MoN3Y [No. 40] by LDA => cell volume 277.7 Å³, number of formula units Z 4